First-principles data

elpasolite-type AgCs$_{2}$F$_{6}$In by MACE-MPA-0+D3(BJ) (machine-learned potential) -> unit cell volume 771.9 Å³, number of formula units Z 4, volume per atom 19.30 Å³
K3Ca12Bi4Se3Br9 in R32 by r2SCAN -> volume of the unit cell (hexagonal axes) 2946 Å³, number of atoms in the cell 93
SnGeSi4O12 in C2 by rigid-ion Morse (force field) -> unit-cell volume 417.8 Å³, number of formula units Z 2
YLuNBi in P4/nmm by MACE-MPA-0 (machine-learned potential) -> unit cell volume (8 atoms) 182.5 Å³
CN$_{5}$O$_{2}$Rb in Cc, No. 9 by HSE06 -> volume of the unit cell 573.9 Å³, number of formula units Z 4
Zr2Ru3NiSi2Ge in Amm2 by r2SCAN -> volume of the unit cell (Z = 2) 271.9 Å³, volume per atom 15.11 Å³
MnO$_{5}$ScTh in Pnma, No. 62 by r2SCAN+U -> cell volume (Z = 4) 423.0 Å³, volume per atom 13.22 Å³
Se$_{9}$Ta$_{2}$Te$_{2}$ in Fdd2, No. 43 by PBEsol -> cell volume V (Z = 8) 2767 Å³, volume per atom 26.60 Å³